First-principles data

Within DFT (r2SCAN), Gd5Au2Te (space group I4/mcm) is found to have a volume per atom of 27 Å3/atom.